DFT results

Sn2O3 (space group R-3), H interstitial (H_{i}); r2SCAN+rVV10 with HSE06 band edges; emission FWHM at 300 K for electron capture in charge state 0 0.51 eV
Sr2NiZn3 (space group Pmm2); r²SCAN (remark: metallic, and in good metals electrons carry most of the heat); bulk modulus divided by modulus of rigidity 2.60; longitudinal sound velocity 3.65 km s⁻¹; sound velocity v_T (shear mode) 1.84 km s⁻¹; mean acoustic wave velocity 2.06 km s⁻¹; Debye temperature θ_D 214 K; κ_L,min 0.49 W/(m K)